Computed values

Zr3PtCu2Al3 (space group P31m), neutral Pt-on-Al antisite, 27-atom cell; hybrid DFT (HSE06); density of states within about 0.4 eV of the Fermi level 0.509 states/eV per atom
hexagonal Ga3IrY2 (space group P6_3/mmc, no. 194), silicon incorporated on the gallium sublattice, substituted fraction x = 1/18; HISS; density of states within about 0.4 eV of the Fermi level 0.364 states/eV per atom
orthorhombic La5Pt2Sn (space group Fmmm, no. 69), potassium incorporated on the lanthanum sublattice (3-fold site), substituted fraction x = 1/20; hybrid DFT (HSE06); density of states within about 0.4 eV of the Fermi level 0.760 states/eV per atom
rhombohedral Au2BaSn (space group R-3m, no. 166), zinc incorporated on the gold sublattice, substituted fraction x = 1/16; DFT (r2SCAN); density of states within about 0.4 eV of the Fermi level 0.402 states/eV per atom
tetragonal MoRh5V4 (space group P4/mmm, no. 123), titanium incorporated on the vanadium sublattice (site 1 of 2), with 25% titanium; r2SCAN-L; density of states within about 0.4 eV of the Fermi level 1.051 states/eV per atom
monoclinic Mn2Ni3PtRu2 (space group C2/m, no. 12), at the lattice parameters of Mn2Fe2PtNi3; DFT-PBEsol; density of states within about 0.4 eV of the Fermi level 1.070 states/eV per atom; largest spin moment on one atom 3.006 μB
D022 niobium trialuminide, beryllium incorporated on the aluminum sublattice (site 1 of 2), with 6.67% beryllium; hybrid DFT (HSE06); density of states within about 0.4 eV of the Fermi level 0.194 states/eV per atom
tetragonal NiPtSi (space group P4/nmm, no. 129); DFT (LDA); density of states within about 0.4 eV of the Fermi level 0.159 states/eV per atom
Sr7Ca3 (space group C2/m); DFT (r2SCAN); density of states within about 0.4 eV of the Fermi level 1.166 states/eV per atom
tetragonal C5Ta4Zr (space group I4/mmm, no. 139); DFT (r2SCAN); density of states within about 0.4 eV of the Fermi level 0.284 states/eV per atom
monoclinic vanadium(III) bromide (space group C2/m, no. 12), moments aligned ferromagnetically; PBEsol+SOC; density of states within about 0.4 eV of the Fermi level 0.807 states/eV per atom; largest spin moment on one atom 1.922 μB; largest orbital moment on one atom, in size 0.069 μB
tetragonal Bi8CoRh2Zn (space group I4/mmm, no. 139); HSE03; density of states within about 0.4 eV of the Fermi level 0.381 states/eV per atom
monoclinic AgAl5BaNi (space group C2/c, no. 15); DFT (r2SCAN); density of states within about 0.4 eV of the Fermi level 0.300 states/eV per atom; energy relative to the Imm2 order -9.843 meV/atom
Ba2PdZn4Ge3 (space group C222), In substituting for Zn (site 1 of 3), 1 in 12; DFT (r2SCAN); density of states within about 0.4 eV of the Fermi level 0.248 states/eV per atom
tetragonal GaNbTa (space group I4mm, no. 107); DFT-PBEsol; density of states within about 0.4 eV of the Fermi level 0.826 states/eV per atom
1T-ZrTe2 (space group P-3m1); DFT (LDA); density of states within about 0.4 eV of the Fermi level 0.319 states/eV per atom